Calculated properties

According to HSE06, Br on O's site in amorphous TiO2 (remark: this method failed its lab check; a learned potential made the glass; the carrier often lies away from the defect) has a σ of ε(0/-1) − E$_{VBM}$ over sites of 0.12 eV and a σ of ε(+1/-1) − E$_{VBM}$ over sites of 0.12 eV.
According to HSE06, a $\mathrm{N_{i}}$ center in a-Zr$_2$Al$_2$O$_7$ (remark: this method failed its lab check; a learned potential made the glass) has a σ of ε(+1/0) − E$_{VBM}$ over sites of 0.61 eV, a σ of ε(0/-1) − E$_{VBM}$ over sites of 0.29 eV, a σ of ε(-1/-2) − E$_{VBM}$ over sites of 0.29 eV, a σ of ε(-2/-3) − E$_{VBM}$ over sites of 0.26 eV, a σ of ε(+1/-1) − E$_{VBM}$ over sites of 0.36 eV and a σ of ε(-1/-3) − E$_{VBM}$ over sites of 0.11 eV.
According to HSE06, a $\mathrm{C_{O}}$ center in a-SnO$_2$ (remark: this method failed its lab check; a learned potential made the glass; often metastable) has a σ of ε(+2/0) − E$_{VBM}$ over sites of 0.11 eV.
According to HSE06, O vacancy in amorphous Si4O5N2 (remark: this method failed its lab check in oxides; a learned potential made the glass; HSE06 spreads holes too much in silica) has a σ of ε(+2/+1) − E$_{VBM}$ over sites of 0.46 eV, a σ of ε(+1/0) − E$_{VBM}$ over sites of 0.48 eV, a σ of ε(0/-1) − E$_{VBM}$ over sites of 0.79 eV, a σ of ε(+2/0) − E$_{VBM}$ over sites of 0.27 eV and a σ of ε(0/-2) − E$_{VBM}$ over sites of 0.65 eV.
According to HSE06, a $\mathrm{H_{O}}$ center in a-ZrSiO$_4$ (remark: this method failed its lab check; a learned potential made the glass; the carrier often lies away from the defect) has a σ of ε(+1/0) − E$_{VBM}$ over sites of 0.16 eV and a σ of ε(+1/-1) − E$_{VBM}$ over sites of 0.18 eV.
At the HSE06 level, interstitial Cu in amorphous GeO2 (remark: this method failed its lab check; a learned potential made the glass) shows a σ of ε(+2/+1) − E$_{VBM}$ over sites of 0.48 eV, a σ of ε(+1/0) − E$_{VBM}$ over sites of 0.31 eV, a σ of ε(0/-1) − E$_{VBM}$ over sites of 0.28 eV and a σ of ε(+1/-1) − E$_{VBM}$ over sites of 0.13 eV.